Computed values

r²SCAN gives BaTh(PO4)2 (C2/c, no. 15) a bulk-to-shear modulus ratio of 2.91, a longitudinal elastic wave velocity (vl) of 4.38 km/s, a shear wave velocity of 2.13 km/s, a Debye velocity of 2.39 km/s, a Debye temperature (ΘD) of 298 K and a minimum lattice contribution to the thermal conductivity of 0.84 W/m-K.
r²SCAN predicts that CrPTe (P2_13, no. 198) has a VB effective density of states at 300 K of 3.4e+19 cm^-3, a valence-band separation Ev1 − Ev2 within the VBM spin channel of 0.26 eV and an E_VBM − E_VBM(opposite spin) of 0.26 eV.
r²SCAN predicts that Mg2InSn2 (P4/mbm) has a volume per atom of 25.1 Å³/atom.
r²SCAN+rVV10 predicts that C8H2Ni2O6 (R-3) has a magnetic moment of 0.00 μB/atom.
r²SCAN+U predicts that Li2AlCrO4 (P2/m) has a shortest Al–O distance of 1.91 Å, a shortest Cr–O distance of 1.98 Å and a shortest Li–O distance of 2.08 Å.
r²SCAN predicts that Ca2Pt3AuSn4 (P-4m2, no. 115) has an enthalpy of formation of -0.72 eV atom⁻¹.
r²SCAN predicts that SrRh2P4 (I4/mmm) has a partial DOS of Sr 4d states at EF per eV and Sr atom of 0.27, a partial DOS of Rh 4d states at EF per eV and Rh atom of 0.57 and a partial DOS of P 3p states at EF per eV and P atom of 0.20.
r²SCAN gives BaGa2Si2 (Pnma) a product of resistivity and electron mean free path along the least favourable axis of 171 ×10⁻¹⁶ Ω m².
r²SCAN gives RbNiVO4 (Pnma, no. 62) a magnetic moment of 0.00 μB/atom.
r²SCAN+rVV10 gives Ba6Sb3O2 (I4/mmm, no. 139) an elastic stiffness C11 of 51.1 GPa, an elastic stiffness C12 of 34.4 GPa, an elastic stiffness C13 of 23.6 GPa, an elastic stiffness C33 of 64.9 GPa, an elastic stiffness C44 of 13.8 GPa and an elastic stiffness C66 of 26.7 GPa.
GGA-PBEsol gives Hg6S5Se (C2/m, no. 12) a bulk elastic modulus of 79 GPa.
a model fitted to full electron-phonon transport (PBEsol, on bands fitted to HSE06's, with spin-orbit coupling) predicts that AlN (F-43m) (remark: not converged) has a maximum p-type power factor (direction-averaged, from a model fitted to full matrix elements) of 58 μW/(cm K²).
r²SCAN+rVV10 with HSE06 band edges gives the Pnma BaI2(001)/P6_3/mmc MoTe2(0001) heterojunction a valence-band offset (BaI2 minus MoTe2) of -0.583 eV and a conduction-band offset (BaI2 minus MoTe2) of 2.11 eV.
r²SCAN gives SrPdCu2Ga4 (R-3m, no. 166) a L* value of 79, an a* (CIELAB colour) of 4, a b* (CIELAB color) of 9 and a CIELAB chroma of 10.
r²SCAN+rVV10 predicts that YInSe3 (R3m, no. 160) (temperature: 600 K) has a frequency at 50% cumulative lattice thermal conductivity of 44 cm^-1 and a frequency at 90% cumulative lattice thermal conductivity of 74 cm^-1.
HSE06+SOC predicts that ScSbTe3 (Pnma, no. 62) has a Seebeck coefficient along a at zero doping and T = 600 K of 201 μV K⁻¹, a Seebeck coefficient along a at zero doping and T = 900 K of 86 μV K⁻¹, a Seebeck coefficient Sb of the undoped material at 600 K of -257 μV K⁻¹, a Seebeck coefficient Sb of the undoped material at 900 K of -145 μV K⁻¹ and a thermoelectric power of the undoped crystal parallel to the c axis at 900 K of -94 μV K⁻¹.